Computed values

With DFT-HSE06, we obtain for TaMo7 in P4/mmm (remark: without LO-TO splitting) a maximum zone-center phonon frequency (no LO-TO splitting) of 267 cm-1.
With DFT-r2SCAN, we obtain for Mg(HSeO3)2 (magnesium hydrogen selenite) in No. 14 (remark: without LO-TO splitting) a maximum zone-center phonon frequency (no LO-TO splitting) of 2946 cm-1.
Calculations on InGaSe2Te in No. 8 (-2.25% biaxial strain in the (001) plane, other dimensions held) with optPBE-vdW (remark: without LO-TO splitting) yield a maximum zone-center phonon frequency (no LO-TO splitting) of 280 cm-1.
With DFT-r2SCAN, we obtain for two-layer pseudowollastonite (CaSiO3) in C2/c (+2.4% uniaxial strain along [001]) (remark: without LO-TO splitting) a maximum zone-center phonon frequency (no LO-TO splitting) of 1161 cm-1.
With DFT-r2SCAN, we obtain for YGaAl2N4 in No. 8 (remark: without LO-TO splitting) a maximum zone-center phonon frequency (no LO-TO splitting) of 742 cm-1.
With r2SCAN+U, we obtain for Na2CrCl4 in No. 14 (remark: without LO-TO splitting) a maximum zone-center phonon frequency (no LO-TO splitting) of 325 cm-1.
Calculations on WMo7 in No. 225 with EAM (force field) (remark: without LO-TO splitting) yield a maximum zone-center phonon frequency (no LO-TO splitting) of 211 cm-1.
Calculations on Pb4CdS2Se3 in R-3m with DFT-PBEsol (remark: without LO-TO splitting) yield a maximum zone-center phonon frequency (no LO-TO splitting) of 226 cm-1.